Calculated properties

Formula; Space group; Case; Method; Remark; Result
C19H15BBrNO2; P-1; -; r2SCAN+rVV10 shifted to the HSE06 gap; -; "calculated onset above band gap 0.00 eV; onset of direct absorption at 10 per μm 2.77 eV; direct absorption at 589 nm 0.00 per μm; efficiency of an ideal solar cell 0.5 μm thick by direct absorption 8.1 %"
VCr3AlS8; R3m, no. 160; -; r2SCAN meta-GGA; -; distance to the next valence band of its spin 0.24 eV
InAu6Pd; I4/mmm, no. 139; -; DFT (PBEsol); -; volume 17.0 Å³/atom
Mn2P5O16; P2/c; -; r2SCAN+U; -; "gap slope with pressure 9.5 meV/GPa; calculated gap slope with log volume -0.46 eV; calculated least direct gap slope with log volume -0.46 eV; log moment slope with log volume 0.17; hydrostatic bulk modulus 49.0 GPa"
CrB-type VB; Cmcm; -0.8% uniaxial strain along [010]; PET-OMAD-S (machine-learned potential); -; lowest optical phonon at the zone centre (negative if imaginary) 285.2 cm⁻¹
BaHo2ZnO5; Pnma; -; r2SCAN meta-GGA; -; "electron Frohlich coupling 2.56; electron polaron binding 159 meV; electron polaron mass 1.4 m_e; hole Frohlich coupling 3.21; hole polaron binding 200 meV; hole polaron mass 2.8 m_e"
GeSe2; P21/c, no. 14; -; r2SCAN+rVV10; -; "exfoliation energy 12.3 meV/Å²; exfoliation energy 61 meV/atom; layer ionisation energy 6.09 eV; layer electron affinity 3.91 eV; layer thickness between outermost nuclei 3.62 Å"
Na3PaI2Cl6; C2/m; -; r2SCAN shifted to the HSE06 gap + spin-orbit coupling; -; "calculated onset above band gap 0.10 eV; onset of direct absorption at 10 per μm 3.07 eV; direct absorption at 589 nm 0.31 per μm; efficiency of an ideal solar cell 0.5 μm thick by direct absorption 19.9 %"
BaZn3Si; R3m; -; DFT-LDA; -; volume 21.2 Å³/atom
AlInAsSb; R3m, no. 160; neutral indium vacancy (V_In) (next to 1 As and 3 Sb), pure-element reservoirs, 32-atom supercell; DFT-LDA; doubtful: it includes the strain energy of another functional's geometry; defect formation energy 2.08 eV
HfZrN2O; I4mm; -; DFT (PBEsol); -; bulk modulus 161 GPa
InCu2TeS2; Cc, no. 9; -; r2SCAN meta-GGA; -; "states at the Fermi level per eV per atom of its element (Cu 3d) 0.54; states at the Fermi level per eV per atom of its element (In 5s) 0.016; states at the Fermi level per eV per atom of its element (In 5p) 0.058; states at the Fermi level per eV per atom of its element (Te 5s) 0.010; states at the Fermi level per eV per atom of its element (Te 5p) 0.98; states at the Fermi level per eV per atom of its element (S 3p) 0.37"
FrYB4H16; I41/a, no. 88; -; r2SCAN meta-GGA; -; "field gradient Vzz (Fr) -6.45 ×10²¹ V/m²; field gradient's asymmetry (Fr) 0.00; field gradient Vzz (Y) 1.90 ×10²¹ V/m²; field gradient's asymmetry (Y) 0.00; field gradient Vzz (B) -0.74 ×10²¹ V/m²; field gradient's asymmetry (B) 0.19"
Sc5SbSe5; C2/m; -; r2SCAN meta-GGA; -; "permittivity at 633 nm (ε1) 7.0; permittivity at 633 nm (ε2) 3.5"
amorphous gallium-arsenic-antimony-selenium (7 at.% Ga, 16 at.% As, 18 at.% Sb and 59 at.% Se); -; -; r2SCAN+rVV10; a learned potential made the glass; "density 4.846 g/cm³; Young's modulus 18.8 GPa; mean coordination 2.60; mean bond length 2.518 Å; formation energy -0.205 eV/atom"
NiY2Ge4; Amm2, no. 38; -; r2SCAN meta-GGA; metallic, and in good metals electrons carry most of the heat; "bulk over shear modulus 1.65; longitudinal sound speed 5.02 km/s; transverse sound speed 2.91 km/s; mean sound speed 3.23 km/s; Debye temperature 358 K; minimum lattice thermal conductivity 0.84 W/(m K)"
Sr2Pt2Zn3; C2/m; -; r2SCAN meta-GGA; -; states at Fermi level with spin-orbit coupling 0.40 per eV per atom
Pd2NiNb; Pmmn, no. 59; -; r2SCAN meta-GGA; -; "permittivity at 633 nm (ε1) 8.2; permittivity at 633 nm (ε2) 37"
Al2CuRh4Fe; P4/mmm, no. 123; -; r2SCAN meta-GGA; -; "electrons per atom (filled shells, Fe 3d) 6.3; band centre from the Fermi level (filled shells, Fe 3d) -3.91 eV; electrons per atom (filled shells, Rh 4d) 8.5; band centre from the Fermi level (filled shells, Rh 4d) -2.68 eV; electrons per atom (filled shells, Cu 3d) 9.7; band centre from the Fermi level (filled shells, Cu 3d) -2.39 eV"
Sr2ScMoO6; C2/m; -; r2SCAN+U; -; mean spins with what they induce (Mo) 1 μB
Cu3Ni; C2/m, no. 12; -; r2SCAN meta-GGA; -; "mean Bader basin volume (Ni) 11.3 Å³; mean Bader basin volume (Cu) 11.1 Å³"
Sr2Ni; C2/m; -; r2SCAN meta-GGA; -; energy of formation 0.00 eV/atom
Ti15GaO32; Cm, no. 8; -; r2SCAN+U; -; "density 3.92 g/cm³; energy above competing phases 34 meV/atom"
Pt12PdCr3; P4/mmm, no. 123; -; r2SCAN meta-GGA; -; "mean Bader basin volume (Cr) 9.4 Å³; mean Bader basin volume (Pd) 13.7 Å³; mean Bader basin volume (Pt) 16.4 Å³"
ZrScTe3; R3m, no. 160; -; r2SCAN meta-GGA; -; "shear modulus 13 GPa; Young's modulus 33 GPa"
Ti2(CN2)N2; P-3m1; -; r2SCAN+rVV10; -; "density 3.73 g/cm³; energy above competing phases 123 meV/atom; cohesive energy 6.32 eV/atom"
V7W; R-3m; -; r2SCAN meta-GGA; the magnetic order is undecided; net moment 0.00 μB/atom
Sr3BiN; Pm-3m; -; r2SCAN+rVV10; -; "bulk over shear modulus 1.19; longitudinal sound speed 4.27 km/s; transverse sound speed 2.69 km/s; mean sound speed 2.96 km/s; Debye temperature 290 K; minimum lattice thermal conductivity 0.58 W/(m K)"
V4InSe8; F-43m, no. 216; -; r2SCAN meta-GGA; -; "mean Bader charge (In) 1.13 e; mean Bader charge (V) 1.40 e; mean Bader charge (Se) -0.84 e"
Zn10MgY; Pmmm, no. 47; -; r2SCAN meta-GGA; -; states at the Fermi level 0.25 per eV per atom
TiCu3S4; P-43m, no. 215; -; r2SCAN meta-GGA; -; "magnetisation 0.059 T; spin polarisation at Fermi level -45 %"
Al2SbAs; P-3m1, no. 164; (2+2) SL; DFT (PBEsol); -; volume 20.5 Å³/atom